Task: estimate the hybrid DFT (HSE06) result for Ag2 S3 (space group #43) (remark: doubtful: it relaxed to a cell whose proportions differ from the given one's by over 8%).
Answer: computed lowest direct band-gap energy E_dir 2.203 eV

Task: estimate the r2SCAN+D3(BJ)-ATM result for Ga1 In3 S2 Se2 (space group #160) (-1% biaxial strain in the (0001) plane).
Answer: computed lowest direct band-gap energy E_dir 1.323 eV

Q: What does DFT (r2SCAN) give for a (010) slab of Cd3 Hg2 S1 Te4 (space group #1) (6.7 Å film)?
A: The computed lowest direct band-gap energy E_dir is 1.552 eV.

Task: estimate the hybrid DFT (HSE06) result for Al7 Bi3 P2 Sb2 (space group #8).
Answer: computed lowest direct band-gap energy E_dir 0.748 eV

Q: What does rVV10 give for a sheet of Ca2 In2 S5 (space group #164) (1 layer)?
A: The computed lowest direct band-gap energy E_dir is 0.754 eV.

Q: What does HSE06@PBE give for S1 Se2 Te3 Zn6 (space group #6)?
A: The computed lowest direct band-gap energy E_dir is 1.856 eV.

Q: What does DD-r2SCANH give for LaKF4 (space group P4/mmm)?
A: The computed lowest direct band-gap energy E_dir is 12.33 eV.

Task: estimate the hybrid DFT (HSE06) result for chalcopyrite AgGaSe2 (at 4 GPa).
Answer: computed lowest direct band-gap energy E_dir 1.596 eV
When AgGaSe2 (chalcopyrite, I-42d) at ambient pressure is measured, the band gap is 1.8 eV (298 K, direct).